DFT results

compound & symmetry & method & remark & result \\
\hline
BaO$_{7}$Ru$_{2}$ & C2, no. 5 & r2SCAN meta-GGA & - & magnetic moment 0.00 μB/formula unit \\
Sn$_{6}$TiZr$_{11}$ & P$\bar{3}$1m, no. 162 & r2SCAN meta-GGA & - & net moment 0.00 μB/formula unit \\
CrRu$_{2}$V & P4/mmm, no. 123 & optB88-vdW+SOC & another spin order may be lower & net magnetic moment 2.55 μB per formula unit \\
ilmenite NiO$_{3}$Ti & - & AM05 & other calculations of this phase find no net moment & total spin moment 2.0 μB/formula unit \\
Rb2FeCl6 & Fm-3m & r2SCAN+U+rVV10 & - & magnetic moment 4.00 μB per formula unit \\
B$_{3}$NO$_{9}$Si$_{3}$ & R32, no. 155 & r2SCAN meta-GGA & - & net magnetic moment 0.00 μB/formula unit \\
Cl$_{6}$CoNi & R3m, no. 160 & r2SCAN+rVV10 & another spin order may be lower & total spin moment per formula unit 1.00 μB \\
Mn$_{2}$PbSeTe$_{2}$ & P3m1, no. 156 & HLE17 & not the ground state & magnetic moment per formula unit 10.00 μB \\
Mn2FeF6 & P42/mnm & r2SCAN+U & - & magnetic moment 0.00 μB per formula unit \\
Dy$_{15}$O$_{25}$Tl & P1, no. 1 & r2SCAN meta-GGA & 4f moments left out & net moment 0.00 μB per formula unit \\
As$_{11}$Zr$_{10}$ & P$\bar{6}$m2, no. 187 & r2SCAN meta-GGA & - & net magnetic moment 0.00 μB per formula unit \\
CrNi$_{6}$Rh & Fmmm, no. 69 & DFT (PBEsol) & - & magnetic moment 0.00 μB/formula unit \\
K$_{3}$O$_{4}$Sb & P2/c, no. 13 & r2SCAN meta-GGA & - & magnetic moment 0.00 μB/formula unit \\
BCo$_{2}$ & I4/mcm, no. 140 & r2SCAN meta-GGA & - & net moment 2.7 μB per formula unit \\
SrLaCrRuO6 & P2/c & r2SCAN meta-GGA & - & net moment 0.00 μB per formula unit \\
Fe$_{6}$Ge$_{6}$Mn & P6/mmm, no. 191 & DFT (PBE) & - & magnetic moment 0.00 μB/formula unit \\
Rh$_{2}$SnV & I4/mmm, no. 139 & BEEF-vdW & in its own antiferromagnetic order & total magnetic moment 0.00 μB/formula unit \\
Fe$_{2}$O$_{14}$P$_{4}$Sr & P$\bar{1}$, no. 2 & r2SCAN+U & - & net moment per formula unit 0.00 μB \\
Ru$_{3}$Si$_{2}$Y & P6/mmm, no. 191 & r2SCAN meta-GGA & the magnetic order is undecided & net moment 0.95 μB/formula unit \\
AlMn$_{2}$W & Fm$\bar{3}$m, no. 225 & r2SCAN meta-GGA & - & magnetic moment 4.58 μB per formula unit \\
CrTaTe₄ & P6̄m2 & rev-vdW-DF2 & doubtful: the cells may be in different spin or electronic states, so their differences needn't come from the stated change; another spin order may be lower & magnetic moment 2.04 μB per formula unit \\
H$_{6}$PrY & P4/mmm, no. 123 & PBEsol+U & another spin order may be lower & net magnetic moment 2.33 μB per formula unit \\
N$_{3}$Nb$_{2}$V & Immm, no. 71 & BLYP & another spin order may be lower & net moment 1.50 μB per formula unit \\
B$_{4}$IrW & P$\bar{6}$m2, no. 187 & r2SCAN meta-GGA & - & total magnetic moment 0.00 μB per formula unit \\